Simulation summary

Formula & Symmetry & Method & Exfoliation energy by the RPA [meV/Å²] \\
\hline
rhombohedral Tl$_2$GeTeO$_6$ & R3 & the RPA on parting layers (on PBEsol's orbitals, with r2SCAN+rVV10's spacing and relaxation) & 8.2 \\